DFT results

In<sub>2</sub>Al<sub>5</sub>As<sub>5</sub>Sb<sub>2</sub> (space group R3m); r2SCAN+SOC; volume of the conventional unit cell (hexagonal axes): 1096 Å³; number of atoms in the cell: 42
Hf2Ti4NiSb (space group Pm); SG4; volume of the conventional unit cell: 137.2 Å³; number of atoms in the cell: 8; volume per atom: 17.15 Å³
Sc<sub>6</sub>UO<sub>12</sub> (space group R-3); MACE-MPA-0+D3(BJ) (machine-learned potential); volume of the conventional unit cell (hexagonal axes): 680.4 Å³; number of atoms in the cell: 57; volume per atom: 11.94 Å³
Cu<sub>2</sub>Al<sub>3</sub> (space group P-3m1); r2SCAN; volume of the conventional unit cell: 72.70 Å³; number of atoms in the cell: 5
Al<sub>2</sub>CrTe<sub>4</sub> (space group P-3m1); r2SCAN+U+rVV10; volume of the conventional unit cell (Z = 1): 211.0 Å³
MgHg<sub>2</sub>Te<sub>3</sub> (space group Cc); r2SCAN; volume of the conventional unit cell (24 atoms): 837.9 Å³
CoNiAu<sub>2</sub>Sn<sub>8</sub> (space group Cmmm); PBEsol; volume of the conventional unit cell: 529.8 Å³; number of formula units Z: 2
LiSrTe2 (space group P4/nmm); PBE; volume of the conventional unit cell: 238.0 Å³; number of formula units Z: 2